GGA-PBE run on Mg2Tb [P6/mmm, no. 191] finished: volume of the unit cell = 78.48 Å³, number of formula units Z = 1, volume per atom = 26.16 Å³
GGA-PBEsol run on BaMg2Ag4 [I4/mmm] finished: conventional cell volume = 301.8 Å³, number of atoms in the cell = 14, volume per atom = 21.55 Å³
GGA-PBEsol run on Al3InPAs3 [Pm, no. 6] finished: unit-cell volume = 187.5 Å³, number of atoms in the cell = 8
r2SCAN+rVV10 run on HgSnSeTe [P3m1] finished: cell volume (Z = 2) = 259.8 Å³
r²SCAN run on LaPt2Zn [Pmmn] finished: unit-cell volume = 166.0 Å³, number of atoms in the cell = 8, volume per atom = 20.75 Å³
r²SCAN run on KPr2TaO6 [C2/m] finished: cell volume V = 619.2 Å³, number of formula units Z = 4, volume per atom = 15.48 Å³
GGA-PBEsol run on Sn2Si5 [R3m] finished: conventional cell volume (hexagonal axes) = 992.6 Å³, number of atoms in the cell = 42
r2SCAN+D4 run on CsKRb2Li4Te4 [I4mm] finished: unit cell volume = 778.5 Å³, number of atoms in the cell = 24
r²SCAN run on Al2ScB28 [P1, no. 1] finished: unit cell volume (Z = 2) = 487.9 Å³
PET-MAD-S 1.6 (machine-learned potential) run on Hg3CdSSe3 [Pm, no. 6] finished: conventional cell volume = 229.2 Å³, number of formula units Z = 1
MACE-MPA-0 (machine-learned potential) run on SnGe3Te4 [Pm-3m] finished: cell volume = 227.8 Å³, number of formula units Z = 1
r2SCAN+D3(BJ)-ATM run on AlSc3N4 [R-3m, no. 166] finished: volume of the unit cell (hexagonal axes) = 252.5 Å³, number of atoms in the cell = 24, volume per atom = 10.52 Å³
PBE+D3(BJ) run on KNbCl6 (potassium hexachloroniobate(V)) [P21, no. 4] finished: unit cell volume (16 atoms) = 464.1 Å³
r²SCAN run on NiRbI3 [P63/mmc, no. 194] finished: conventional cell volume (10 atoms) = 372.7 Å³, volume per atom = 37.27 Å³
HSE run on InGeSe3 [P-31m, no. 162] finished: conventional cell volume (Z = 2) = 286.0 Å³
r²SCAN run on MoNb2WAs4 [Pmm2, no. 25] finished: unit-cell volume = 134.9 Å³, number of atoms in the cell = 8